First-principles data

| compound | space group | case | functional | result | expt. |
|---|---|---|---|---|---|
| Ag₂CuIn₂ | I4/mmm, #139 | - | HSE06 hybrid DFT | lowest optical phonon at the zone centre (negative if imaginary) 36.28 cm⁻¹ | - |
| D019 Ti₃Sn | P6₃/mmc, #194 | - | HSE06 hybrid DFT | lowest optical phonon at the zone centre (negative if imaginary) 89.85 cm⁻¹ | - |
| Pt₂NiRu₅ | I4/mmm, #139 | same cell size and shape as Co₂NiRu₅ | PET-OMat-S (machine-learned potential) | lowest optical phonon at the zone centre (negative if imaginary) 135.9 cm⁻¹ | - |
| TlRbBi₂S₄ | C2, #5 | - | r2SCAN meta-GGA | lowest optical phonon at the zone centre (negative if imaginary) 28.22 cm⁻¹ | - |
| Mg2Hg3Te5 | I-4m2 | - | SevenNet-l3i5 (machine-learned potential) | lowest optical phonon at the zone centre (negative if imaginary) 19.30 cm⁻¹ | - |
| Zn5Se4Te | R3m | - | Stillinger-Weber (force field) | lowest optical phonon at the zone centre (negative if imaginary) 39.86 cm⁻¹ | - |
| ordered Mg₀.₂₅Cd₀.₇₅Se₀.₂₅Te₀.₇₅ | P3m1, #156 | - | HSE06 hybrid DFT | lowest optical phonon at the zone centre (negative if imaginary) 26.09 cm⁻¹ | - |
| ordered Rb₀.₅K₀.₅CdSb | P-3m1, #164 | - | BEEF-vdW | lowest optical phonon at the zone centre (negative if imaginary) 32.61 cm⁻¹ | - |
| Na₂LaBiTeS₃ | Pm, #6 | under uniaxial strain of +1% in the [001] direction, other dimensions fixed | r2SCAN meta-GGA | lowest optical phonon at the zone centre (negative if imaginary) 49.42 cm⁻¹; mean electronic relative permittivity 6.691; long-wavelength refractive index (mean over directions) 2.587 | - |
| Li₂ScGaSe₄ | I-4, #82 | - | r2SCAN+D3(BJ)-ATM | lowest optical phonon at the zone centre (negative if imaginary) 69.36 cm⁻¹; mean electronic relative permittivity 5.085; long-wavelength refractive index (mean over directions) 2.255; birefringence (extraordinary less ordinary index) 0.071 | - |
| Pd₃Si₂ | R-3m, #166 | biaxially strained by +1.2% in the (0001) plane | DFT (PBEsol) | lowest optical phonon at the zone centre (negative if imaginary) 63.67 cm⁻¹ | - |
| lutetium orthotantalate | P2/c, #13 | under uniaxial strain of +2.4% in the [010] direction, other dimensions fixed | r2SCAN meta-GGA | lowest optical phonon at the zone centre (negative if imaginary) 68.92 cm⁻¹ | - |
| ScIn2N3 | P-3m1 | -0.75% biaxial strain in the (0001) plane | DFT (PBEsol) | lowest optical phonon at the zone centre (negative if imaginary) 109.0 cm⁻¹ | - |
| Pt₂AuIn | P4/mmm, #123 | - | r2SCAN meta-GGA | lowest optical phonon at the zone centre (negative if imaginary) 84.72 cm⁻¹ | - |
| Ga3AlB3N7 | R3m | at 8 GPa | r2SCAN meta-GGA | lowest optical phonon at the zone centre (negative if imaginary) 82.60 cm⁻¹; mean lattice thermal conductivity at 300 K 12.14 W/(m K); lattice thermal conductivity across the c axis at 300 K 8.984 W/(m K); lattice thermal conductivity along the c axis at 300 K 18.45 W/(m K); mean lattice thermal conductivity at 300 K with a single isotope of each element 12.30 W/(m K) | - |
| TiNbP₂ | P-3m1, #164 | same cell size and shape as TiWP₂ | DFT (PBEsol) | lowest optical phonon at the zone centre (negative if imaginary) 226.5 cm⁻¹; resistivity from phonons at 300 K (in the basal plane) 26.18 μΩ cm; resistivity from phonons at 300 K (along c) 23.03 μΩ cm; electron-phonon coupling constant λ 0.449; electrons' mean free path at 300 K 4.838 nm | - |
| NaInS | Cmcm | - | DFT (PBEsol) | lowest optical phonon at the zone centre (negative if imaginary) 52.92 cm⁻¹ | - |
| β-YPS | C2/m, #12 | biaxially strained by +1.5% in the (100) plane | DFT (PBEsol) | lowest optical phonon at the zone centre (negative if imaginary) 112.7 cm⁻¹; mean electronic relative permittivity 3.273; long-wavelength refractive index (mean over directions) 1.809 | unstrained Y2Si2O7 (phase not stated): refractive index 1.744 (at 589 nm, greatest principal value) |
| SrAu₄Sb₄ | I4/m, #87 | - | PET-MAD-S 1.6 (machine-learned potential) | lowest optical phonon at the zone centre (negative if imaginary) -27.44 cm⁻¹ | - |
| MoSiC₂ | P3m1, #156 | - | DFT (PBEsol) | lowest optical phonon at the zone centre (negative if imaginary) 86.55 cm⁻¹ | - |
| LuAl2N3 | Imm2 | - | HSEsol | lowest optical phonon at the zone centre (negative if imaginary) 161.9 cm⁻¹ | - |
| RbBrF₂ | R-3m, #166 | biaxially strained by -2.25% in the (0001) plane | r2SCAN meta-GGA | lowest optical phonon at the zone centre (negative if imaginary) 72.35 cm⁻¹; mean electronic relative permittivity 2.127; long-wavelength refractive index (mean over directions) 1.458; birefringence (extraordinary less ordinary index) 0.206 | - |
| Ru₂Al₃ | I4/mmm, #139 | [100] axis strained uniaxially by +1% | PET-OMat-S (machine-learned potential) | lowest optical phonon at the zone centre (negative if imaginary) 140.3 cm⁻¹ | - |
| bismuth orthoniobate | Cmc2₁, #36 | [010] axis strained uniaxially by +0.75% | DFT (PBEsol) | lowest optical phonon at the zone centre (negative if imaginary) -82.00 cm⁻¹; mean electronic relative permittivity 6.576; long-wavelength refractive index (mean over directions) 2.564 | - |